Au₆W₇Ta₈ (#12); r²SCAN; unit cell volume (Z = 2) 713.6 Å³; volume per atom 16.99 Å³